Computed values

[r2SCAN meta-GGA] C2 Li1 O6 Tl1 [R-3]: unit cell volume (hexagonal axes) = 310.8 Å³, number of formula units Z = 3
[DFT (PBE)] Cr3 Te4 [C2/m]: unit cell volume = 346.5 Å³, number of formula units Z = 2, volume per atom = 24.75 Å³
[r2SCAN meta-GGA] In2 Li3 [R-3m]: cell volume (hexagonal axes) = 283.9 Å³, number of formula units Z = 3, volume per atom = 18.93 Å³
[PET-MAD (a learned potential that was trained on r2SCAN), at its own relaxed structure and not DFT's] Ru3 Sn7 [Im-3m]: conventional cell volume (Z = 4) = 824.4 Å³, volume per atom = 20.61 Å³
[PET-OMat-S (machine-learned potential)] Ge1 La3 S2 [P-3m1]: unit cell volume (6 atoms) = 164.2 Å³
[WC] K1 Mg4 Sb3 [R-3m]: unit cell volume (hexagonal axes, Z = 3) = 725.7 Å³
[r2SCAN meta-GGA] Cu2 Ni1 S8 Ti3 [R-3m]: conventional cell volume (hexagonal axes, Z = 3) = 736.7 Å³
[GFN1-xTB (tight binding)] WMoSe4 [P-3m1]: unit cell volume = 231.9 Å³, number of atoms in the cell = 12
[PET-OMat-S (machine-learned potential)] Si1 Sn1 [P63/mmc]: conventional cell volume = 223.0 Å³, number of formula units Z = 4
[r2SCAN meta-GGA] Al3 Ba1 Ge1 [I4mm]: unit-cell volume = 230.5 Å³, number of formula units Z = 2
[r2SCAN meta-GGA] NaSbIF3 [P-1]: cell volume V (12 atoms) = 246.4 Å³, volume per atom = 20.53 Å³
[r2SCAN meta-GGA] AlTaO4 [Cmc21]: volume of the unit cell = 284.7 Å³, number of atoms in the cell = 24
[DFT (PBEsol)] Mn1 O8 Rh2 W1 [Cmmm]: unit cell volume (24 atoms) = 247.7 Å³
[PET-OMAD-S (machine-learned potential)] Zn8Si [I4/mmm]: volume of the unit cell = 257.9 Å³, number of atoms in the cell = 18, volume per atom = 14.33 Å³
[DFT (PBEsol)] In1 N1 Sn3 [Pm-3m]: unit cell volume = 109.1 Å³, number of formula units Z = 1
[DFT (PBEsol)] B1 In1 N2 [R3m]: unit cell volume (hexagonal axes) = 125.0 Å³, number of formula units Z = 3
[DFT (PBEsol)] Al1 Br4 Cu1 [I-4]: conventional cell volume (Z = 2) = 343.6 Å³
[r2SCAN meta-GGA] SrMn4Al2Ge4 [I4/mmm]: cell volume (22 atoms) = 395.6 Å³
[r2SCAN meta-GGA] RuNiGe2 [P4/mmm]: conventional cell volume = 52.48 Å³, number of formula units Z = 1, volume per atom = 13.12 Å³
[OFR2] CaLiSn [I4/mmm]: cell volume V (Z = 4) = 303.1 Å³
[r2SCAN meta-GGA] Cd1 Hf1 Sb1 [P4/nmm]: volume of the conventional unit cell (6 atoms) = 140.7 Å³
[DFT (PBEsol)] W3MnCo4P4 [Pm]: unit cell volume (12 atoms) = 139.3 Å³
[DFT (PBEsol)] Ge1 Nb2 Ni2 Si1 [Pmc21]: volume of the conventional unit cell = 162.9 Å³, number of formula units Z = 2
[DFT (PBEsol)] O5 Ta1 V1 [P2/m] (remark: doubtful: it relaxed to a cell whose proportions differ from the given one's by over 8%): volume of the conventional unit cell = 219.2 Å³, number of atoms in the cell = 14
[r2SCAN+SOC] Nb3 Pd4 Si4 [Immm]: unit cell volume (22 atoms) = 335.5 Å³
[r2SCAN meta-GGA] Ni3InGa2 [P6/mmm]: unit cell volume = 88.62 Å³, number of atoms in the cell = 6, volume per atom = 14.77 Å³
[LAK] CsCl-type NH4Cl [P-43m]: volume of the conventional unit cell (6 atoms) = 56.04 Å³, volume per atom = 9.340 Å³
[Hartree-Fock] NaNO2 [Imm2]: unit-cell volume (8 atoms) = 109.2 Å³, volume per atom = 13.65 Å³
[r2SCAN meta-GGA] TiMo2Si6 [Fmmm]: unit cell volume = 488.2 Å³, number of formula units Z = 4, volume per atom = 13.56 Å³
[r2SCAN meta-GGA] Hf4Ta4GaSi3 [P2]: cell volume V (12 atoms) = 208.1 Å³, volume per atom = 17.34 Å³
[DFT (PBEsol)] 4H-GeC [P63mc]: unit cell volume (8 atoms) = 95.41 Å³
[r2SCAN meta-GGA] Cu1 Fe2 O4 [R3m]: cell volume V (hexagonal axes, 42 atoms) = 438.1 Å³